Computed values

Within r²SCAN+rVV10, monoclinic KNbS4 in C2/c is found to have a gap slope with pressure of -124 meV/GPa, a calculated gap slope with log volume of 1.42 eV and a hydrostatic bulk modulus of 11.4 GPa.

tetragonal Hg4Pd5 in I4/mmm was studied in DFT-r2SCAN, where its density of states within about 0.4 eV of the Fermi level equals 0.421 states/eV per atom.